DFT results

* Sr2PdGe (Amm2): r²SCAN mean Bader basin volume V_Bader of Sr 22.4 Å^3, mean Bader basin volume V_Bader of Pd 35.3 Å^3, mean Bader basin volume V_Bader of Ge 36.0 Å^3
* K2CdFeCl6 (P-1): r2SCAN+U+rVV10 mean Bader basin volume V_Bader of K 21.7 Å^3, mean Bader basin volume V_Bader of Cd 15.4 Å^3, mean Bader basin volume V_Bader of Fe 10.8 Å^3, mean Bader basin volume V_Bader of Cl 29.8 Å^3
* BaGe3Rh6Si (P-6m2, no. 187): r²SCAN mean Bader basin volume V_Bader of Ba 21.4 Å^3, mean Bader basin volume V_Bader of Rh 16.7 Å^3, mean Bader basin volume V_Bader of Ge 14.2 Å^3, mean Bader basin volume V_Bader of Si 9.7 Å^3
* AgCaInY (F-43m, no. 216): r²SCAN mean Bader basin volume V_Bader of Ca 14.5 Å^3, mean Bader basin volume V_Bader of Y 18.7 Å^3, mean Bader basin volume V_Bader of Ag 32.0 Å^3, mean Bader basin volume V_Bader of In 38.1 Å^3
* CoIrSi (Pnma, no. 62): r²SCAN mean Bader basin volume V_Bader of Co 10.0 Å^3, mean Bader basin volume V_Bader of Ir 18.1 Å^3, mean Bader basin volume V_Bader of Si 8.5 Å^3
* C3H5F5N2Ti (P-1, no. 2): r2SCAN+rVV10 mean Bader basin volume V_Bader of Ti 6.5 Å^3, mean Bader basin volume V_Bader of C 9.9 Å^3, mean Bader basin volume V_Bader of N 13.7 Å^3, mean Bader basin volume V_Bader of H 4.0 Å^3, mean Bader basin volume V_Bader of F 15.5 Å^3
* N4NbSc2Zr (P2/m, no. 10): r²SCAN mean Bader basin volume V_Bader of Sc 8.7 Å^3, mean Bader basin volume V_Bader of Zr 10.9 Å^3, mean Bader basin volume V_Bader of Nb 11.6 Å^3, mean Bader basin volume V_Bader of N 12.6 Å^3
* CaNbPd6 (P4/mmm, no. 123): r²SCAN mean Bader basin volume V_Bader of Ca 11.4 Å^3, mean Bader basin volume V_Bader of Nb 12.7 Å^3, mean Bader basin volume V_Bader of Pd 17.5 Å^3
* IrRh4Zn (Pmmm, no. 47): r²SCAN mean Bader basin volume V_Bader of Rh 14.2 Å^3, mean Bader basin volume V_Bader of Ir 15.1 Å^3, mean Bader basin volume V_Bader of Zn 10.7 Å^3
* Fr2GeSe3 (C2/m, no. 12): r2SCAN+rVV10 mean Bader basin volume V_Bader of Fr 44.7 Å^3, mean Bader basin volume V_Bader of Ge 16.1 Å^3, mean Bader basin volume V_Bader of Se 41.6 Å^3
* NbTa5 (Cmmm, no. 65): r²SCAN mean Bader basin volume V_Bader of Ta 18.3 Å^3, mean Bader basin volume V_Bader of Nb 17.0 Å^3
* Ag5Au2Zn5 (C2/m, no. 12): r²SCAN mean Bader basin volume V_Bader of Ag 17.1 Å^3, mean Bader basin volume V_Bader of Au 20.4 Å^3, mean Bader basin volume V_Bader of Zn 13.0 Å^3